r²SCAN+rVV10 predicts that Pt2InTe3 [P-3m1] has an E_hull of 1 meV/atom, an E_coh of 4.22 eV per atom, a total DOS at the Fermi energy of 0.26 per eV per atom, an unrenormalized Sommerfeld coefficient γ_0 of 3.72 mJ/(mol K²), a theoretical density of 9.91 g/cm³ and a formation enthalpy with spin-orbit coupling of -0.454 eV per atom.
r2SCAN gives MnNi2Pd6 [C2/m] an E_hull of 41 meV/atom, an E_coh of 4.26 eV per atom, a total DOS at the Fermi energy of 0.55 per eV per atom, an unrenormalized Sommerfeld coefficient γ_0 of 11.61 mJ/(mol K²) and a theoretical density of 10.6 g/cm³.
r2SCAN gives MgIrPdGa [F-43m] an E_hull of 28 meV/atom, an E_coh of 4.54 eV per atom, a total DOS at the Fermi energy of 0.36 per eV per atom, an unrenormalized Sommerfeld coefficient γ_0 of 3.36 mJ/(mol K²), a theoretical density of 11.32 g/cm³ and a formation enthalpy with spin-orbit coupling of -0.580 eV per atom.
r2SCAN predicts that KPuN2 [R-3m] has an E_hull of 0.0 meV/atom, an E_coh of 4.33 eV per atom, a total DOS at the Fermi energy of 0.36 per eV per atom, an unrenormalized Sommerfeld coefficient γ_0 of 3.36 mJ/(mol K²), a theoretical density of 7.65 g/cm³ and a formation enthalpy with spin-orbit coupling of -0.951 eV per atom.
r2SCAN gives PbGd2O2 [I4/mmm] an E_hull of 0.0 meV/atom, an E_coh of 6.02 eV per atom, a total DOS at the Fermi energy of 0.29 per eV per atom, an unrenormalized Sommerfeld coefficient γ_0 of 3.45 mJ/(mol K²), a theoretical density of 8.63 g/cm³ and a formation enthalpy with spin-orbit coupling of -2.736 eV per atom.
r²SCAN+rVV10 gives La3PSe2 [Immm] an E_hull of 2 meV/atom, an E_coh of 5.79 eV per atom, a total DOS at the Fermi energy of 0.43 per eV per atom, an unrenormalized Sommerfeld coefficient γ_0 of 6.06 mJ/(mol K²) and a theoretical density of 6.00 g/cm³.
r2SCAN predicts that CuMnIn4S8 [R3m] has an E_hull of 24 meV/atom, an E_coh of 3.63 eV per atom, a total DOS at the Fermi energy of 0.22 per eV per atom, an unrenormalized Sommerfeld coefficient γ_0 of 7.4 mJ/(mol K²) and a theoretical density of 4.64 g/cm³.
r²SCAN+rVV10 gives Sr2IrN [I-42d] an E_hull of 35 meV/atom, an E_coh of 4.66 eV per atom, a total DOS at the Fermi energy of 0.51 per eV per atom, an unrenormalized Sommerfeld coefficient γ_0 of 4.84 mJ/(mol K²), a theoretical density of 5.98 g/cm³ and a formation enthalpy with spin-orbit coupling of -0.576 eV per atom.
r2SCAN gives Ca6IrAu2 [P2_1/c] an E_hull of 56 meV/atom, an E_coh of 3.45 eV per atom, a total DOS at the Fermi energy of 0.47 per eV per atom, an unrenormalized Sommerfeld coefficient γ_0 of 9.90 mJ/(mol K²), a theoretical density of 5.05 g/cm³ and a formation enthalpy with spin-orbit coupling of -0.497 eV per atom.
r2SCAN predicts that ScMg2Zn6 [P6/mmm] has an E_hull of 60 meV/atom, an E_coh of 2.00 eV per atom, a total DOS at the Fermi energy of 0.48 per eV per atom, an unrenormalized Sommerfeld coefficient γ_0 of 10.26 mJ/(mol K²) and a theoretical density of 5.37 g/cm³.
r2SCAN predicts that Ni10Sn5P3 [P-1] has an E_hull of 0.0 meV/atom, an E_coh of 4.43 eV per atom, a total DOS at the Fermi energy of 0.39 per eV per atom, an unrenormalized Sommerfeld coefficient γ_0 of 16.6 mJ/(mol K²), a theoretical density of 8.22 g/cm³ and a formation enthalpy with spin-orbit coupling of -0.369 eV per atom.
r2SCAN predicts that ZrPt4Zn3 [Pmma] has an E_hull of 27 meV/atom, an E_coh of 4.88 eV per atom, a total DOS at the Fermi energy of 0.22 per eV per atom, an unrenormalized Sommerfeld coefficient γ_0 of 4.24 mJ/(mol K²), a theoretical density of 14.47 g/cm³ and a formation enthalpy with spin-orbit coupling of -0.748 eV per atom.
r²SCAN+rVV10 predicts that Sn4PTe2Se [P2/m] has an E_hull of 63 meV/atom, an E_coh of 3.35 eV per atom, a total DOS at the Fermi energy of 0.31 per eV per atom, an unrenormalized Sommerfeld coefficient γ_0 of 5.92 mJ/(mol K²), a theoretical density of 6.36 g/cm³ and a formation enthalpy with spin-orbit coupling of -0.204 eV per atom.
r2SCAN predicts that LaY5Sc2 [Pbam] has an E_hull of 74 meV/atom, an E_coh of 4.00 eV per atom, a total DOS at the Fermi energy of 1.02 per eV per atom, an unrenormalized Sommerfeld coefficient γ_0 of 19.20 mJ/(mol K²) and a theoretical density of 4.39 g/cm³.
r2SCAN gives RaMg3Pb2 [C2/m] an E_hull of 11 meV/atom, an E_coh of 2.42 eV per atom, a total DOS at the Fermi energy of 0.25 per eV per atom, an unrenormalized Sommerfeld coefficient γ_0 of 3.60 mJ/(mol K²), a theoretical density of 6.34 g/cm³ and a formation enthalpy with spin-orbit coupling of -0.396 eV per atom.
r2SCAN predicts that Pt2Cu5Au2 [C2/m] has an E_hull of 81 meV/atom, an E_coh of 4.24 eV per atom, a total DOS at the Fermi energy of 0.37 per eV per atom, an unrenormalized Sommerfeld coefficient γ_0 of 7.92 mJ/(mol K²), a theoretical density of 14.5 g/cm³ and a formation enthalpy with spin-orbit coupling of -0.049 eV per atom.
r2SCAN predicts that Ca2Co2P2N [C2/m] has an E_hull of 163 meV/atom, an E_coh of 4.46 eV per atom, a total DOS at the Fermi energy of 0.46 per eV per atom, an unrenormalized Sommerfeld coefficient γ_0 of 7.63 mJ/(mol K²) and a theoretical density of 4.24 g/cm³.
r2SCAN gives Ni9Ge4B2 [I-42m] an E_hull of 11 meV/atom, an E_coh of 4.93 eV per atom, a total DOS at the Fermi energy of 0.37 per eV per atom, an unrenormalized Sommerfeld coefficient γ_0 of 13.2 mJ/(mol K²) and a theoretical density of 8.56 g/cm³.
r2SCAN predicts that Sc2Ru3Si [P6_3/mmc] has an E_hull of 69 meV/atom, an E_coh of 5.89 eV per atom, a total DOS at the Fermi energy of 0.65 per eV per atom, an unrenormalized Sommerfeld coefficient γ_0 of 9.24 mJ/(mol K²) and a theoretical density of 7.36 g/cm³.
r2SCAN predicts that Ag3Zn2Al [Cmmm] has an E_hull of 23 meV/atom, an E_coh of 2.55 eV per atom, a total DOS at the Fermi energy of 0.20 per eV per atom, an unrenormalized Sommerfeld coefficient γ_0 of 2.82 mJ/(mol K²) and a theoretical density of 8.50 g/cm³.
r2SCAN gives D019 WIr3 an E_hull of 0.0 meV/atom, an E_coh of 7.70 eV per atom, a total DOS at the Fermi energy of 0.50 per eV per atom, an unrenormalized Sommerfeld coefficient γ_0 of 4.68 mJ/(mol K²), a theoretical density of 21.86 g/cm³ and a formation enthalpy with spin-orbit coupling of -0.358 eV per atom.
r2SCAN gives Cs3Na2ScF9 [P-3m1] an E_hull of 34 meV/atom, an E_coh of 4.24 eV per atom, a total DOS at the Fermi energy of 0.35 per eV per atom, an unrenormalized Sommerfeld coefficient γ_0 of 12.4 mJ/(mol K²) and a theoretical density of 4.20 g/cm³.
r2SCAN gives Sr2IrSi3 [Fmmm] an E_hull of 54 meV/atom, an E_coh of 4.77 eV per atom, a total DOS at the Fermi energy of 0.38 per eV per atom, an unrenormalized Sommerfeld coefficient γ_0 of 5.40 mJ/(mol K²), a theoretical density of 5.38 g/cm³ and a formation enthalpy with spin-orbit coupling of -0.642 eV per atom.
r2SCAN gives ordered ZrVGe0.5Si0.5 [P4mm] an E_hull of 0.0 meV/atom, an E_coh of 5.66 eV per atom, a total DOS at the Fermi energy of 0.43 per eV per atom, an unrenormalized Sommerfeld coefficient γ_0 of 3.03 mJ/(mol K²) and a theoretical density of 6.40 g/cm³.